According to r2SCAN+rVV10 with HSE06 band edges, hexagonal Zr2N2S(0001) on tetragonal SrHBr(001) has a valence band step from SrHBr to Zr2N2S of 1.44 eV and a conduction band step from SrHBr to Zr2N2S of -1.91 eV.

According to r2SCAN+rVV10 with HSE06 band edges, P63/mmc Zr2N2S(0001) on P63mc ZnO(0001)A, fit 2 has a valence band step from ZnO to Zr2N2S of 2.06 eV and a conduction band step from ZnO to Zr2N2S of 0.968 eV.

According to r2SCAN+rVV10 with HSE06 band edges, cubic Li2Te(110) on cubic CrN(100) has a valence band step from CrN to Li2Te of -0.35 eV and a conduction band step from CrN to Li2Te of 0.95 eV.

At the r2SCAN+rVV10 with HSE06 band edges level, C2/c Ta2O5(100) on Cm ScAl3N4(010) [wurtzite (11-20)] shows a valence band step from ScAl3N4 to Ta2O5 of -0.66 eV and a conduction band step from ScAl3N4 to Ta2O5 of -1.01 eV.

According to r2SCAN+rVV10 with HSE06 band edges, rhombohedral AgScO2(01-12) on orthorhombic RuAs2(101) has a valence band step from RuAs2 to AgScO2 of -1.87 eV and a conduction band step from RuAs2 to AgScO2 of 0.652 eV.

At the r2SCAN+rVV10 with HSE06 band edges level, cubic K2PdCl6(100) on tetragonal Ba3In2O6(001) shows a valence band step from Ba3In2O6 to K2PdCl6 of -1.18 eV and a conduction band step from Ba3In2O6 to K2PdCl6 of -1.16 eV.

At the r2SCAN+rVV10 with HSE06 band edges level, Pnma P2O5(100) on F-43m BeS(110) shows a valence band step from BeS to P2O5 of -5.07 eV and a conduction band step from BeS to P2O5 of -1.54 eV.

At the r2SCAN+rVV10 with HSE06 band edges level, R3m MoS2(0001) on Pm-3m K3OI(100) shows a valence band step from K3OI to MoS2 of -0.377 eV and a conduction band step from K3OI to MoS2 of -1.32 eV.

At the r2SCAN+rVV10 with HSE06 band edges level, Pnma BeAl2O4(010) on P63mc BeO(11-20), fit 2 shows a valence band step from BeO to BeAl2O4 of -0.609 eV and a conduction band step from BeO to BeAl2O4 of -1.80 eV.

At the r2SCAN+rVV10 with HSE06 band edges level, I41/a BaMoO4(001) on P-42m AgIn5Se8(001) shows a valence band step from AgIn5Se8 to BaMoO4 of -2.05 eV and a conduction band step from AgIn5Se8 to BaMoO4 of 2.29 eV.

According to r2SCAN+rVV10 with HSE06 band edges, I-42d AgGaTe2(101) on I4/mcm BaTe2(100) has a valence band step from BaTe2 to AgGaTe2 of -0.28 eV and a conduction band step from BaTe2 to AgGaTe2 of -0.30 eV.

At the r2SCAN+rVV10 with HSE06 band edges level, monoclinic NiWO4(120) on orthorhombic ZnSiN2(010) shows a valence band step from ZnSiN2 to NiWO4 of -0.68 eV and a conduction band step from ZnSiN2 to NiWO4 of -1.67 eV.

At the r2SCAN+rVV10 with HSE06 band edges level, cubic Ar(100) on tetragonal Cu2HgGeS4(001) shows a valence band step from Cu2HgGeS4 to Ar of -5.57 eV and a conduction band step from Cu2HgGeS4 to Ar of 3.76 eV.

According to r2SCAN+rVV10 with HSE06 band edges, cubic LiI(110) on tetragonal AgGaSe2(101) has a valence band step from AgGaSe2 to LiI of -0.88 eV and a conduction band step from AgGaSe2 to LiI of 2.69 eV.

At the r2SCAN+rVV10 with HSE06 band edges level, cubic AlAs(110) on tetragonal TlInSe2(110), coincidence cell 3 shows a valence band step from TlInSe2 to AlAs of -0.113 eV and a conduction band step from TlInSe2 to AlAs of 0.918 eV.

At the r2SCAN+rVV10 with HSE06 band edges level, Pnma SrZnO2(001) on R-3 CaSnO3(0001) shows a valence band step from CaSnO3 to SrZnO2 of 0.695 eV and a conduction band step from CaSnO3 to SrZnO2 of -0.253 eV.

According to r2SCAN+rVV10, tetragonal ZnGeAs2(110) on cubic BeTe(110) (remark: not checked against measurements) has a valence band step from BeTe to ZnGeAs2 of 0.30 eV and a conduction band step from BeTe to ZnGeAs2 of -1.14 eV.

According to r2SCAN+rVV10 with HSE06 band edges, P63/mmc InSe(0001) on P-31m CdAs2O6(10-10) has a valence band step from CdAs2O6 to InSe of 4.11 eV and a conduction band step from CdAs2O6 to InSe of 1.01 eV.

According to r2SCAN+rVV10 with HSE06 band edges, Fm-3m Rb2S(110) on P-1 Te3SeO8(001) has a valence band step from Te3SeO8 to Rb2S of 1.46 eV and a conduction band step from Te3SeO8 to Rb2S of 0.50 eV.

According to r2SCAN+rVV10 with HSE06 band edges, P42/mnm SnO2(100) on F-43m InSb(110) has a valence band step from InSb to SnO2 of -3.10 eV and a conduction band step from InSb to SnO2 of -0.335 eV.

At the r2SCAN+rVV10 with HSE06 band edges level, cubic SrF2(111) on hexagonal WS2(0001) shows a valence band step from WS2 to SrF2 of -3.63 eV and a conduction band step from WS2 to SrF2 of 3.93 eV.

According to r2SCAN+rVV10 with HSE06 band edges, I4/mmm Nd2O2Te(102) on Pm-3m SrTiO3(100) (remark: 4f levels left out) has a valence band step from SrTiO3 to Nd2O2Te of 2.55 eV and a conduction band step from SrTiO3 to Nd2O2Te of 1.39 eV.

At the r2SCAN+rVV10 with HSE06 band edges level, I41/amd Mg2NF(001) on P63/mmc MoSe2(0001) shows a valence band step from MoSe2 to Mg2NF of 0.169 eV and a conduction band step from MoSe2 to Mg2NF of 2.44 eV.

According to r2SCAN+rVV10 with HSE06 band edges, Fm-3m NaCl(100) on I4/mcm SrS2(001) has a valence band step from SrS2 to NaCl of -2.33 eV and a conduction band step from SrS2 to NaCl of 1.98 eV.